When Mg(VO)2(PO4)2 (space group C2/m) is calculated with r²SCAN+U shifted to the HSE06 gap, the long-wavelength refractive index is 1.78, the high-frequency dielectric constant is 3.18, the refractive index at 589 nm is 1.81, the zero-frequency electronic birefringence Δn(0) is 0.196, the double refraction for 589 nm light is 0.209 and the Abbe value is 38.